DFT results

Within r2SCAN, monoclinic Co$_5$PtNi$_2$ (Cm, no. 8) is found to have a conventional cell volume (Z = 2) of 182.5 Å³.